- monoclinic Na2Se4TbTm [P2/m]: r2SCAN+rVV10 distance to the next valence band 0.00 eV
- monoclinic FO4PaSi [C2/m]: r²SCAN distance to the next valence band 0.11 eV
- Cs2B2S7 [C2/c]: r2SCAN+rVV10 distance to the next valence band 0.00 eV
- Rb3Nd2SmO6 [C2/m]: r²SCAN distance to the next valence band 0.00 eV
- orthorhombic Al2As4Ba3 [Pnma]: r2SCAN+rVV10 distance to the next valence band 0.00 eV
- AgBiW2O8 [I-4]: r²SCAN distance to the next valence band 0.04 eV
- orthorhombic Bi2Co2ScTa [Pmn21]: r²SCAN distance to the next valence band 0.13 eV
- orthorhombic FHfN [Pmmn]: r2SCAN+rVV10 distance to the next valence band 1.26 eV
- NaLa2BiO6 [P21/c]: r²SCAN distance to the next valence band 0.00 eV
- monoclinic Pt2Sb2ScY [Pm]: r²SCAN distance to the next valence band 0.00 eV
- orthorhombic LiO4RbY2 [Cmcm]: r²SCAN distance to the next valence band 0.00 eV
- tetragonal O12P4PbRb2 [I-4]: r²SCAN distance to the next valence band 0.74 eV